PBEsol run on InZr3N [Pm-3m, no. 221] finished: unit cell volume (5 atoms) = 89.23 Å³
LDA run on Ga2Pd2Sm [I4/mmm, no. 139] finished: unit cell volume = 178.1 Å³, number of formula units Z = 2, volume per atom = 17.81 Å³
r2SCAN run on GaInPd2 [P2_1, no. 4] finished: cell volume V = 262.1 Å³, number of formula units Z = 4
r2SCAN run on half-Heusler NiZrGe finished: conventional cell volume = 200.9 Å³, number of atoms in the cell = 12, volume per atom = 16.74 Å³
r2SCAN run on Ca5Mg2 [R-3m] finished: unit-cell volume (hexagonal axes, 21 atoms) = 757.7 Å³
r2SCAN run on LiTmO2 [I41/amd] finished: unit cell volume (Z = 4) = 192.2 Å³
r2SCAN+D3(BJ) run on SnGe [Pmna] finished: cell volume V = 226.3 Å³, number of formula units Z = 4
r2SCAN run on MgSrLi5N3 [R3m, no. 160] finished: unit-cell volume (hexagonal axes) = 324.3 Å³, number of atoms in the cell = 30, volume per atom = 10.81 Å³
r2SCAN run on PrAu3Al7 [R-3c] finished: volume of the conventional unit cell (hexagonal axes, 66 atoms) = 1208 Å³, volume per atom = 18.31 Å³
SevenNet-l3i5 (machine-learned potential) run on NiPdSi2 [P2_1/m, no. 11] finished: volume of the conventional unit cell (8 atoms) = 109.4 Å³
r2SCAN+rVV10 run on C24H20Cl2N4 [P-1, no. 2] finished: cell volume (Z = 1) = 482.5 Å³
r2SCAN+rVV10 run on C24H34N2O12 [P-1] finished: volume of the conventional unit cell = 638.6 Å³, number of atoms in the cell = 72
SevenNet-0 (machine-learned potential) run on Ga2CaSr3 [P4/mmm, no. 123] finished: volume of the conventional unit cell = 212.1 Å³, number of formula units Z = 1
r2SCAN+U run on Na4Mg2CrSiO8 [P1] finished: volume of the unit cell = 207.8 Å³, number of formula units Z = 1, volume per atom = 12.99 Å³
PET-MAD-S 1.6 (machine-learned potential) run on Ag2LiNaCl4 [Pmm2, no. 25] finished: unit cell volume (8 atoms) = 165.7 Å³
AM05 run on PrPt2 [Fd-3m] finished: cell volume V = 458.2 Å³, number of formula units Z = 8
PBE run on MnTiSr2Te6 [P-3m1, no. 164] finished: cell volume = 310.8 Å³, number of atoms in the cell = 10
r2SCAN run on La3Ni2Sn7 [Cmmm] finished: cell volume V (24 atoms) = 599.0 Å³, volume per atom = 24.96 Å³
MACE-MPA-0 (machine-learned potential) run on Rh3CuTi4 [P4/mmm] finished: unit cell volume = 119.0 Å³, number of atoms in the cell = 8, volume per atom = 14.88 Å³
r2SCAN run on Ca2PdSi [P21/m] finished: unit cell volume (Z = 2) = 197.4 Å³, volume per atom = 24.68 Å³
r2SCAN run on Co3Si [Fm-3m, no. 225] finished: volume of the conventional unit cell = 170.2 Å³, number of atoms in the cell = 16
mBEEF run on AlGa3AsSb3 [Pmm2, no. 25] finished: unit cell volume = 219.9 Å³, number of formula units Z = 1
r2SCAN run on ZnHg2SSe2 [P3m1, no. 156] finished: unit cell volume (Z = 2) = 312.1 Å³
PBEsol run on ordered Zr0.5Ti0.5Si [P2/m, no. 10] finished: volume of the unit cell (4 atoms) = 63.32 Å³
PET-OMAD-S (machine-learned potential) run on CsCl-type FeSi finished: unit-cell volume = 20.41 Å³, number of atoms in the cell = 2, volume per atom = 10.20 Å³
MACE-MPA-0 (machine-learned potential) run on mixed-valence perovskite AuCsCl3 finished: volume of the unit cell (Z = 4) = 662.0 Å³, volume per atom = 33.10 Å³
SevenNet-0 (machine-learned potential) run on HfSc2Te4 [Cmmm, no. 65] finished: unit cell volume (14 atoms) = 391.7 Å³
PBE run on Hf2CaPbO6 [P4/mmm, no. 123] finished: unit cell volume = 138.5 Å³, number of formula units Z = 1
HSE06 run on monoclinic wolframite-type WCuO4 (remark: not the ground state) finished: unit cell volume = 131.8 Å³, number of formula units Z = 2
r2SCAN run on Fe3U2Si [P6_3/mmc, no. 194] finished: cell volume (Z = 2) = 179.6 Å³
PBE run on WC-type NbN finished: unit-cell volume (2 atoms) = 21.73 Å³
SCAN run on SbAlNAs [P3m1] finished: conventional cell volume (Z = 1) = 81.30 Å³